First-principles data

Zn3ScGaO6 in R3m
functional: r2SCAN meta-GGA
atomic volume: 11.5 Å3/atom

BaCdGa2Al in I-4m2
functional: HSE06 hybrid DFT
formation energy from the elements: -0.40 eV atom⁻¹

HfZrO4 in Pc, vacancy-H pair (V_Hf–H_i), ordered alloy
functional: r2SCAN meta-GGA
remark: the host may rearrange around v_Hf–H_i(+2); a lower state of v_Hf–H_i(+2) may be missing; the host may rearrange around v_Hf–H_i(+1)
E(+/2+) - E_VBM: 0.03 eV

zinc blende GaAs, Ru at the Ga position (Ru_Ga)
functional: DD-RSH-CAM
full width at half maximum of the emission band at 300 K for electron capture at charge +1: 0.26 eV

SrPbCdO2Br2 in Cm
functional: r²SCAN shifted to the HSE06 gap
zero-frequency electronic refractive index: 2.05
ε∞: 4.19
RI at 589 nm: 2.11
long-wavelength birefringence: 0.045
Δn at 589 nm: 0.049
Abbe number (νd): 21

fcc Al(100)/cubic KZnF3(100) stack
functional: r²SCAN+rVV10
minimum interfacial distance: 2.20 Å
dipole potential step across the interface: 0.389 eV

CoGa3 in P42/mnm
functional: r2SCAN meta-GGA
plasma energy ħω_p: 2.53 eV
root-mean-square Fermi velocity: 4.38 ×10⁵ m/s
product of electrical resistivity ρ and carrier mean free path λ: 34.4 ×10⁻¹⁶ Ω m²
lowest Drude plasma frequency: 2.50 eV
maximum Drude plasma frequency: 2.60 eV
figure of merit ρλ along the optimal transport axis: 31.2 ×10⁻¹⁶ Ω m²

CaV2O6 in C2/m, Sn at the vanadium position (Sn_V), on 1 of 6 sublattice sites
functional: DFT (PBEsol)
net spin magnetic moment per cell: 1 Bohr magnetons
largest atomic spin magnetic moment: 0.663 Bohr magnetons

TaIr2Al5 in I4/mmm
functional: r2SCAN meta-GGA
calculated energy gap: 0.00 eV

YNbRh2Sb2 in Pmn21
functional: r2SCAN meta-GGA
electron effective mass for density of states calculations: 1.4 m_e
NC (300 K): 4.4e+19 cm⁻³
energy separation to the next conduction band: 0.00 eV
hole mass: 0.78 m_e
mdh*: 1.4 m_e
Nv at 300 K: 4.4e+19 cm⁻³

Hf2CuIn(100) slab in I4/mmm, 4.4 Å slab
functional: DFT (PBEsol)
remark: doubtful: the gap is so narrow that the bands may be crossed or inverted
calculated energy gap: 0.03 eV

Li2SrSiO4 in P3121
functional: AMSET without the carriers' screening of phonons (r²SCAN's bands fitted to HSE06's, with spin-orbit coupling)
POP share of the total hole scattering rate at 900 K (pure crystal): 96 %
best-to-worst-axis S²σ ratio at 900 K from AMSET, at the hole concentration that maximises the best-axis S²σ: 1.2
maximum p-type power factor along the best axis at 900 K from AMSET: 0.8 μW/(cm K²)
p-type conductivity at p = 10¹⁹ cm⁻³ and 900 K (AMSET): 0.00 S/cm
hole drift mobility μ computed using AMSET at a carrier density of 10¹⁹ cm⁻³ and 900 K: 0.0 cm²/Vs